Simulation summary

| crystal | space group | theory | result |
|---|---|---|---|
| FeCl₆ | P-1, No. 2 | r2SCAN+U+rVV10 shifted to the HSE06 gap | refractive index at long wavelengths 2.74; electronic permittivity 7.50; refractive index at 589 nm 2.27; birefringence at long wavelengths 1.798; onset of direct absorption at 1 per μm 1.18 eV |
| KAgB₂Cl₈ | R-3, No. 148 | r2SCAN shifted to the HSE06 gap | refractive index at long wavelengths 1.72; electronic permittivity 2.97; refractive index at 589 nm 1.75; birefringence at long wavelengths 0.003; birefringence at 589 nm 0.003; Abbe number 50 |